First-principles data

Q: What does r2SCAN with HSE06 band edges give for Va(O) in monoclinic Sr₂Zr₃O₈ in C2/m (4i site, fractional coordinates 0.4, 0, 0.55, growth regime where this defect forms most readily) (remark: further charges may be stable)?
A: The energy of defect formation with the Fermi level at the gap centre is -0.85 eV.

Q: What does r2SCAN+rVV10 with HSE06 band edges give for N(S) in triclinic ordered Sb₂Se₀.₇₅S₂.₂₅ in P1̄ (2i site, fractional coordinates 0.48, 0.81, 0.21, growth regime where this defect forms most readily) (remark: further charges may be stable)?
A: The energy of defect formation with the Fermi level at the gap centre is 2.25 eV.

Q: What does r2SCAN+rVV10 with HSE06 band edges give for Va(S) in P-phase copper(I) tetrathiomolybdate (at the chemical potential limit most favorable to the defect)?
A: The energy of defect formation with the Fermi level at the gap centre is 2.69 eV.

Task: estimate the r2SCAN+rVV10 with HSE06 band edges result for N on Te's site in wurtzite CdTe in P63mc (in the growth that favours it most).
Answer: energy of defect formation with the Fermi level at the gap centre 2.85 eV

Q: What does r2SCAN with HSE06 band edges give for Asᵢ in trigonal PbAs₂O₆ in P3̄1m (at the chemical potential limit most favorable to the defect)?
A: The energy of defect formation with the Fermi level at the gap centre is 4.51 eV.

Q: What does r2SCAN with HSE06 band edges give for Va(S) in tetragonal silver gallium sulfide (at the chemical potential limit most favorable to the defect)?
A: The energy of defect formation with the Fermi level at the gap centre is 1.58 eV.

Task: estimate the r2SCAN with HSE06 band edges result for O on P's site in FeSi4P4 in P1 (site 1a at 0.76 0.64 0.56, in the growth that favours it most).
Answer: energy of defect formation with the Fermi level at the gap centre 2.38 eV

Task: estimate the r2SCAN+rVV10 with HSE06 band edges result for Cu(Al) in orthorhombic CuHg₂AlTe₄ in Pmn2₁ (at the chemical potential limit most favorable to the defect).
Answer: energy of defect formation with the Fermi level at the gap centre 0.23 eV

Q: What does r2SCAN with HSE06 band edges give for Hᵢ in triclinic calcium magnesium pyrophosphate in P1̄ (at the chemical potential limit most favorable to the defect)?
A: The energy of defect formation with the Fermi level at the gap centre is 1.49 eV.

Q: What does r2SCAN with HSE06 band edges give for Ga(Al) in tetragonal Ag₂GaAlS₄ in I4̄ (at the chemical potential limit most favorable to the defect)?
A: The energy of defect formation with the Fermi level at the gap centre is 0.01 eV.

Task: estimate the r2SCAN+rVV10 with HSE06 band edges result for Se(S) in orthorhombic GeAsS in Pnna (at the chemical potential limit most favorable to the defect) (remark: further charges may be stable).
Answer: energy of defect formation with the Fermi level at the gap centre -0.04 eV

Q: What does r2SCAN+rVV10 with HSE06 band edges give for Va(Cd) in chalcopyrite cadmium germanium arsenide in I4̄2d (at the chemical potential limit most favorable to the defect)?
A: The energy of defect formation with the Fermi level at the gap centre is 1.46 eV.

Q: What does r2SCAN with HSE06 band edges give for Li vacancy in CsLiCN2 in P2/c (in the growth that favours it most) (remark: further charges may be stable)?
A: The energy of defect formation with the Fermi level at the gap centre is 1.16 eV.

Task: estimate the r2SCAN with HSE06 band edges result for Ag(Sr) in orthorhombic SrAgAsO₄ in Cmcm (equilibrated with the crystal's decomposition phases) (remark: further charges may be stable).
Answer: energy of defect formation with the Fermi level at the gap centre 0.19 eV

Task: estimate the r2SCAN with HSE06 band edges result for Scᵢ in monoclinic YSc₃Se₆ in P2₁/m (at the chemical potential limit most favorable to the defect) (remark: further charges may be stable).
Answer: energy of defect formation with the Fermi level at the gap centre -1.00 eV

Q: What does r2SCAN+rVV10 with HSE06 band edges give for N(Se) in monoclinic hafnium triselenide in P2₁/m (2e site, x = 0.61, y = 0.25, z = 0.83, in the growth limit that most favours the defect)?
A: The energy of defect formation with the Fermi level at the gap centre is 2.73 eV.

Q: What does r2SCAN with HSE06 band edges give for F(O) in triclinic La₄Bi₂O₉ in P1 (1a position (0.17, 0.6, 0.58), optimal growth conditions for forming this defect)?
A: The energy of defect formation with the Fermi level at the gap centre is -0.05 eV.

Q: What does r2SCAN with HSE06 band edges give for N on O's site in HfW2O8 in P213 (site 12b at 0.04 0.81 0.82, in the growth that favours it most)?
A: The energy of defect formation with the Fermi level at the gap centre is 3.21 eV.

Q: What does r2SCAN with HSE06 band edges give for Va(Y) in monoclinic Y₄C₇ in P2₁/c (4e site, x = 0.12, y = 0.04, z = 0.38, in the growth limit that most favours the defect)?
A: The energy of defect formation with the Fermi level at the gap centre is 4.50 eV.

Task: estimate the r2SCAN+rVV10 with HSE06 band edges result for interstitial Sn in ZnSnSb2 in I-42d (in the growth that favours it most) (remark: further charges may be stable).
Answer: energy of defect formation with the Fermi level at the gap centre 2.42 eV

Q: What does r2SCAN with HSE06 band edges give for N on O's site in Sr2SmSbO6 in P21/c (site 4e at 0.27 0.69 0.04, in the growth that favours it most)?
A: The energy of defect formation with the Fermi level at the gap centre is 2.83 eV.

Q: What does r2SCAN with HSE06 band edges give for Co(Li) in ferroelectric lithium niobate in R3c (at the chemical potential limit most favorable to the defect) (remark: further charges may be stable)?
A: The energy of defect formation with the Fermi level at the gap centre is -0.96 eV.

Q: What does r2SCAN with HSE06 band edges give for Dy on Ca's site in Ca9CdO10 in C2/m (site 4h at 0 0.3 0.5, in the growth that favours it most) (remark: further charges may be stable)?
A: The energy of defect formation with the Fermi level at the gap centre is 0.04 eV.

Q: What does r2SCAN+rVV10 with HSE06 band edges give for Tb on Zn's site in MgZnSe2 in I-42d (in the growth that favours it most) (remark: further charges may be stable)?
A: The energy of defect formation with the Fermi level at the gap centre is 1.01 eV.